formula, symmetry, case, theory, remark, result, expt.
hexagonal Ag2O3Pd, #185, -, r²SCAN, -, lattice thermal conductivity in its best direction at 300 K by the Boltzmann equation in r2SCAN 3.37 W/(m K), -
hexagonal O11SrTa4, #182, -, r²SCAN, -, gap slope with pressure 21.5 meV/GPa; calculated gap slope with log volume -3.99 eV; calculated least direct gap slope with log volume -3.97 eV; hydrostatic bulk modulus 186 GPa, -
orthorhombic Ir5RuSc6, #65, -, r²SCAN, -, width of hyperbolic range 0.00 eV; mean interband ε2 from 800 to 2500 nm 48, -
monoclinic NbO4Sb, #15, -, r²SCAN, -, calculated band gap 2.47 eV, NbO4Sb (Pna21): band gap 3.1 eV (powder)
orthorhombic CdPt2Si, #59, -, r²SCAN, -, energy of formation -0.63 eV/atom, -
non-crystalline Si0.66Al0.34O0.82N0.67, -, -, r2SCAN+rVV10, a learned potential made the glass, harmonic heat capacity (500 K) 0.977 J/(g K); harmonic heat capacity (600 K) 1.04 J/(g K), -
non-crystalline Si0.73Mg0.27O0.4N0.89, -, -, r2SCAN+rVV10, a learned potential made the glass; this method failed its lab check; its conductivities tend to be low, Allen-Feldman thermal conductivity (100 K) 0.498 W/(m K); Allen-Feldman thermal conductivity (150 K) 0.782 W/(m K); Allen-Feldman thermal conductivity (200 K) 0.995 W/(m K); Allen-Feldman thermal conductivity (250 K) 1.15 W/(m K); Allen-Feldman thermal conductivity (400 K) 1.42 W/(m K); Allen-Feldman thermal conductivity (500 K) 1.51 W/(m K), -
tetragonal BCa3N3, #123, V_B, r2SCAN with HSE06 band edges, -, transition level above valence band (-2/-3) 1.16 eV; transition level below conduction band (-2/-3) 0.17 eV, -